Simulation summary

Q: What does BEEF-vdW give for LaRu2Si2B (#123)?
A: The unit cell volume is 94.74 Å³ and the number of atoms in the cell is 6.

Task: estimate the r2SCAN meta-GGA result for Pb3Sb (Pmmm).
Answer: unit cell volume 122.3 Å³ and number of atoms in the cell 4

Q: What does r2SCAN meta-GGA give for Rb3DyTa2O8 (#164)?
A: The unit cell volume (Z = 1) is 262.5 Å³.

Q: What does PET-OMat-S (machine-learned potential) give for Ba2TiSnO6 (#225)?
A: The unit cell volume (40 atoms) is 555.9 Å³ and the volume per atom is 13.90 Å³.

Task: estimate the PBE+D4 result for rock-salt LaSb.
Answer: unit cell volume (8 atoms) 272.7 Å³ and volume per atom 34.09 Å³

Task: estimate the SOGGA result for Ruddlesden-Popper Ba2ZrO4 (#139).
Answer: unit cell volume 230.5 Å³ and number of formula units Z 2

Task: estimate the r2SCAN+U result for Sr4NiTaO8 (#65).
Answer: unit cell volume (Z = 2) 385.8 Å³

Task: estimate the optB88-vdW result for ordered Si0.5Ge0.5 (#166).
Answer: unit cell volume (hexagonal axes, 12 atoms) 265.3 Å³